Calculations on GdTeI [Pmmn] with r2SCAN+rVV10 yield a cell volume V (Z = 2) of 233.3 Å³ and a volume per atom of 38.89 Å³.
Calculations on Ti$_{7}$Au [P4/mmm] with mBEEF yield a unit cell volume of 135.3 Å³ and a number of atoms in the cell of 8.
Calculations on NbV$_{2}$Ge$_{6}$ [C222] with r²SCAN yield a unit-cell volume of 270.7 Å³, a number of formula units Z of 2 and a volume per atom of 15.04 Å³.
With GGA-PBEsol, we obtain for BSi$_{2}$P [I$\bar{4}$2d] a cell volume of 241.7 Å³ and a number of formula units Z of 4.
With HSE, we obtain for TaNbCr$_{4}$ [I$\bar{4}$m2] a unit cell volume of 161.8 Å³ and a number of formula units Z of 2.
Calculations on Sn [R$\bar{3}$m] with HISS+SOC yield a volume of the unit cell (hexagonal axes) of 241.5 Å³ and a number of atoms in the cell of 9.
Calculations on PbSn$_{2}$Cl$_{6}$ [Pnma] with r2SCAN+rVV10 yield a unit cell volume of 933.5 Å³ and a number of formula units Z of 4.
Calculations on HfTiSiGeO$_{8}$ [Imm2] with HSE yield a conventional cell volume of 238.8 Å³, a number of atoms in the cell of 24 and a volume per atom of 9.951 Å³.
With MACE-MPA-0+D3(BJ) (machine-learned potential), we obtain for 2H-CuInO$_{2}$ a cell volume V of 112.3 Å³, a number of formula units Z of 2 and a volume per atom of 14.04 Å³.
Calculations on Cr$_{2}$GeO$_{5}$ [P4$_{1}$] with r2SCAN+U yield a unit cell volume of 335.0 Å³ and a number of formula units Z of 4.
Calculations on Mg$_{2}$CuAl [Amm2] with GGA-PBEsol yield a cell volume (8 atoms) of 138.9 Å³ and a volume per atom of 17.37 Å³.
With r²SCAN, we obtain for BaVO2(PO4) [C2] a volume of the conventional unit cell (18 atoms) of 254.7 Å³ and a volume per atom of 14.15 Å³.
Calculations on NiAs-type TiS with GGA-PBE yield a unit-cell volume of 59.43 Å³, a number of formula units Z of 2 and a volume per atom of 14.86 Å³.
With GGA-PBEsol, we obtain for Cu$_{3}$MnO$_{4}$ [Cmmm] a volume of the conventional unit cell of 157.5 Å³, a number of atoms in the cell of 16 and a volume per atom of 9.842 Å³.
With PET-MAD-S 1.6 (machine-learned potential), we obtain for Hf$_{2}$CuGa [Fm$\bar{3}$m] a cell volume (Z = 4) of 274.8 Å³ and a volume per atom of 17.17 Å³.
With r²SCAN, we obtain for rock salt TiC [Fm$\bar{3}$m] a unit-cell volume of 81.36 Å³ and a number of formula units Z of 4.